1. In5Sc4Sr (P4/mmm, no. 123): r2SCAN Vzz at the Sr nucleus -3.12 ×10²¹ V/m², asymmetry parameter of the electric field gradient at Sr 0.00, Sr quadrupolar coupling constant CQ (absolute value) 23.0 MHz, highest ν_NQR(Sr) 3.83 MHz
2. CdRhCsH6 (P312, no. 149): r2SCAN Vzz at the Cs nucleus -12.4 ×10²¹ V/m², asymmetry parameter of the electric field gradient at Cs 0.00, Cs quadrupolar coupling constant CQ (absolute value) 1.03 MHz, highest ν_NQR(Cs) 0.220 MHz, Vzz at the Rh nucleus -0.27 ×10²¹ V/m², asymmetry parameter of the electric field gradient at Rh 0.00
3. Rh2Pt8Zn (C2/m): r2SCAN Vzz at the Rh nucleus -0.50 ×10²¹ V/m², Vzz at the Zn nucleus 0.48 ×10²¹ V/m², asymmetry parameter of the electric field gradient at Zn 0.58, Zn quadrupolar coupling constant CQ (absolute value) 1.42 MHz, highest ν_NQR(Zn) 0.403 MHz
4. calcium tetrafluoroborate (C2/m, no. 12): r2SCAN Vzz at the Ca nucleus 1.77 ×10²¹ V/m², asymmetry parameter of the electric field gradient at Ca 0.13, Ca quadrupolar coupling constant CQ (absolute value) 1.75 MHz, highest ν_NQR(Ca) 0.374 MHz, Vzz at the B nucleus -0.64 ×10²¹ V/m², asymmetry parameter of the electric field gradient at B 0.01
5. IrTi2B2 (P4/mbm, no. 127): r2SCAN Vzz at the Ti nucleus 1.44 ×10²¹ V/m², asymmetry parameter of the electric field gradient at Ti 0.86, Ti quadrupolar coupling constant CQ (absolute value) 8.59 MHz, highest ν_NQR(Ti) 1.69 MHz, Vzz at the B nucleus 0.17 ×10²¹ V/m²
6. BeCeLaN3 (P21/m, no. 11): r2SCAN Vzz at the Be nucleus -0.57 ×10²¹ V/m², asymmetry parameter of the electric field gradient at Be 0.12, Be quadrupolar coupling constant CQ (absolute value) 0.724 MHz, highest ν_NQR(Be) 0.363 MHz
7. InPd2Sc3 (P4/mmm, no. 123): r2SCAN Vzz at the Pd nucleus 2.11 ×10²¹ V/m², asymmetry parameter of the electric field gradient at Pd 0.00, Pd quadrupolar coupling constant CQ (absolute value) 33.7 MHz, highest ν_NQR(Pd) 10.1 MHz, Vzz at the In nucleus -7.41 ×10²¹ V/m², asymmetry parameter of the electric field gradient at In 0.00
8. Cu2Mg3Y (P63/mmc, no. 194): r2SCAN Vzz at the Y nucleus -1.77 ×10²¹ V/m², asymmetry parameter of the electric field gradient at Y 0.00, Vzz at the Cu nucleus -1.11 ×10²¹ V/m², asymmetry parameter of the electric field gradient at Cu 0.00, Cu quadrupolar coupling constant CQ (absolute value) 5.91 MHz, highest ν_NQR(Cu) 2.96 MHz
9. C12H14MoO3Si (P-1, no. 2): r2SCAN+rVV10 Vzz at the Mo nucleus -1.62 ×10²¹ V/m², asymmetry parameter of the electric field gradient at Mo 0.63, Mo quadrupolar coupling constant CQ (absolute value) 0.861 MHz, highest ν_NQR(Mo) 0.242 MHz, Vzz at the Si nucleus 2.65 ×10²¹ V/m², asymmetry parameter of the electric field gradient at Si 0.11
10. WTiB (Fmmm, no. 69): r2SCAN Vzz at the B nucleus 1.26 ×10²¹ V/m², asymmetry parameter of the electric field gradient at B 0.11, B quadrupolar coupling constant CQ (absolute value) 1.24 MHz, highest ν_NQR(B) 0.619 MHz
11. Ni3MoP2 (Pmc21, no. 26): r2SCAN Vzz at the Mo nucleus -6.01 ×10²¹ V/m², asymmetry parameter of the electric field gradient at Mo 0.07, Mo quadrupolar coupling constant CQ (absolute value) 3.20 MHz, highest ν_NQR(Mo) 0.959 MHz
12. Ag5YLa6 (Cmmm, no. 65): r2SCAN Vzz at the Y nucleus -5.14 ×10²¹ V/m², asymmetry parameter of the electric field gradient at Y 0.94
13. ReBaO4 (I41/a, no. 88): r2SCAN Vzz at the Ba nucleus -2.48 ×10²¹ V/m², asymmetry parameter of the electric field gradient at Ba 0.03, Ba quadrupolar coupling constant CQ (absolute value) 14.2 MHz, highest ν_NQR(Ba) 7.09 MHz, Vzz at the Re nucleus 6.26 ×10²¹ V/m², asymmetry parameter of the electric field gradient at Re 0.01
14. AgAuO2 (I4122): r2SCAN Vzz at the Ag nucleus 17.8 ×10²¹ V/m², asymmetry parameter of the electric field gradient at Ag 0.54, Vzz at the O nucleus -10.4 ×10²¹ V/m², asymmetry parameter of the electric field gradient at O 0.84, O quadrupolar coupling constant CQ (absolute value) 6.44 MHz, highest ν_NQR(O) 1.75 MHz
15. Cu2YSb2O4S2 (I4/mmm, no. 139): r2SCAN+rVV10 Vzz at the Sb nucleus -18.3 ×10²¹ V/m², asymmetry parameter of the electric field gradient at Sb 0.00, Sb quadrupolar coupling constant CQ (absolute value) 240 MHz, highest ν_NQR(Sb) 72.0 MHz, Vzz at the O nucleus 7.58 ×10²¹ V/m², asymmetry parameter of the electric field gradient at O 0.98
16. CoCaGe3 (I4mm, no. 107): r2SCAN Vzz at the Ca nucleus 0.56 ×10²¹ V/m², asymmetry parameter of the electric field gradient at Ca 0.00, Ca quadrupolar coupling constant CQ (absolute value) 0.550 MHz, highest ν_NQR(Ca) 0.118 MHz, Vzz at the Co nucleus -0.41 ×10²¹ V/m², asymmetry parameter of the electric field gradient at Co 0.00
17. RhNi5Ge2 (Pbam, no. 55): r2SCAN Vzz at the Rh nucleus -9.63 ×10²¹ V/m², asymmetry parameter of the electric field gradient at Rh 0.24, Vzz at the Ge nucleus 2.65 ×10²¹ V/m², asymmetry parameter of the electric field gradient at Ge 0.37, Ge quadrupolar coupling constant CQ (absolute value) 12.6 MHz, highest ν_NQR(Ge) 2.07 MHz
18. Ni2ScCaAs2 (P63/mmc, no. 194): r2SCAN Vzz at the As nucleus 4.09 ×10²¹ V/m², asymmetry parameter of the electric field gradient at As 0.00, As quadrupolar coupling constant CQ (absolute value) 30.8 MHz, highest ν_NQR(As) 15.4 MHz
19. InScY2 (P4/mmm, no. 123): r2SCAN Vzz at the In nucleus -2.73 ×10²¹ V/m², asymmetry parameter of the electric field gradient at In 0.00, In quadrupolar coupling constant CQ (absolute value) 51.0 MHz, highest ν_NQR(In) 8.50 MHz
20. LaRh3In2 (P6/mmm): r2SCAN Vzz at the La nucleus 15.9 ×10²¹ V/m², asymmetry parameter of the electric field gradient at La 0.00, La quadrupolar coupling constant CQ (absolute value) 79.3 MHz, highest ν_NQR(La) 17.0 MHz, Vzz at the Rh nucleus -14.2 ×10²¹ V/m², asymmetry parameter of the electric field gradient at Rh 0.70
21. Zn3Al2 (R-3m): r2SCAN Vzz at the Al nucleus -0.31 ×10²¹ V/m², asymmetry parameter of the electric field gradient at Al 0.00, Al quadrupolar coupling constant CQ (absolute value) 1.11 MHz, highest ν_NQR(Al) 0.333 MHz
22. LiAgPtF6 (P-31c): r2SCAN Vzz at the Li nucleus -0.013 ×10²¹ V/m², asymmetry parameter of the electric field gradient at Li 0.00, Li quadrupolar coupling constant CQ (absolute value) 0.013 MHz, highest ν_NQR(Li) 0.006 MHz, Vzz at the Ag nucleus -3.25 ×10²¹ V/m², asymmetry parameter of the electric field gradient at Ag 0.00
23. Al5IrNiLa (Imm2, no. 44): r2SCAN Vzz at the La nucleus 15.4 ×10²¹ V/m², asymmetry parameter of the electric field gradient at La 0.17, La quadrupolar coupling constant CQ (absolute value) 76.7 MHz, highest ν_NQR(La) 16.4 MHz, Vzz at the Ni nucleus -1.78 ×10²¹ V/m², asymmetry parameter of the electric field gradient at Ni 0.96
24. Ga5RhZr (P4/mmm, no. 123): r2SCAN Vzz at the Zr nucleus -3.97 ×10²¹ V/m², asymmetry parameter of the electric field gradient at Zr 0.00, Zr quadrupolar coupling constant CQ (absolute value) 16.9 MHz, highest ν_NQR(Zr) 5.07 MHz, Vzz at the Rh nucleus 0.39 ×10²¹ V/m², asymmetry parameter of the electric field gradient at Rh 0.00
25. Sc6GaS5 (C2/m): r2SCAN Vzz at the Ga nucleus 0.45 ×10²¹ V/m², asymmetry parameter of the electric field gradient at Ga 0.68, Ga quadrupolar coupling constant CQ (absolute value) 1.86 MHz, highest ν_NQR(Ga) 1.00 MHz
26. Ir3Rh3Y2B4 (P2/m, no. 10): r2SCAN Vzz at the Y nucleus 8.42 ×10²¹ V/m², asymmetry parameter of the electric field gradient at Y 0.19
27. ZnRhNb2 (P4/mmm, no. 123): r2SCAN Vzz at the Zn nucleus -1.88 ×10²¹ V/m², asymmetry parameter of the electric field gradient at Zn 0.00, Zn quadrupolar coupling constant CQ (absolute value) 5.53 MHz, highest ν_NQR(Zn) 1.66 MHz
28. Ca2TeSe (P4/mmm, no. 123): r2SCAN+rVV10 Vzz at the Te nucleus 0.12 ×10²¹ V/m², asymmetry parameter of the electric field gradient at Te 0.00, Vzz at the Se nucleus -0.041 ×10²¹ V/m², asymmetry parameter of the electric field gradient at Se 0.00
29. Ir5FeTi4 (P4/mmm, no. 123): r2SCAN Vzz at the Fe nucleus -6.09 ×10²¹ V/m², asymmetry parameter of the electric field gradient at Fe 0.00
30. Rh2MgCa8 (C2/m, no. 12): r2SCAN Vzz at the Mg nucleus -0.69 ×10²¹ V/m², asymmetry parameter of the electric field gradient at Mg 0.10, Mg quadrupolar coupling constant CQ (absolute value) 3.34 MHz, highest ν_NQR(Mg) 0.999 MHz, Vzz at the Rh nucleus -2.20 ×10²¹ V/m², asymmetry parameter of the electric field gradient at Rh 0.07
31. Sn2Al3CrY3 (P-62m, no. 189): r2SCAN Vzz at the Y nucleus -2.28 ×10²¹ V/m², asymmetry parameter of the electric field gradient at Y 0.67, Vzz at the Cr nucleus -2.43 ×10²¹ V/m², asymmetry parameter of the electric field gradient at Cr 0.00, Cr quadrupolar coupling constant CQ (absolute value) 8.80 MHz, highest ν_NQR(Cr) 4.40 MHz
32. Pa2CaS6 (P-31m, no. 162): r2SCAN+rVV10 Vzz at the Ca nucleus 0.55 ×10²¹ V/m², asymmetry parameter of the electric field gradient at Ca 0.00, Ca quadrupolar coupling constant CQ (absolute value) 0.543 MHz, highest ν_NQR(Ca) 0.116 MHz, Vzz at the Pa nucleus 15.1 ×10²¹ V/m², asymmetry parameter of the electric field gradient at Pa 0.00